Calculated properties

Within r2SCAN, Sc$_{4}$Pt$_{4}$Bi$_{3}$Sb in P-43m is found to have a coefficient of linear expansion at 300 K averaged over the three principal axes of 9.285 10⁻⁶/K, a thermodynamic Grüneisen parameter γ$_{th}$ at 300 K of 1.781, a C$_{p}$(300 K) of 290.2 J/(mol K) and an entropy S at T = 298.15 K of 449.0 J/(mol K).
RhZn3Sb3 in P21/m was studied in PET-MAD, harmonic, at constant volume, on a structure that the potential relaxed and DFT didn't, where its lattice specific heat C$_{v}$ at 298 K (harmonic phonons, ML potential) equals 169.4 J/(mol K).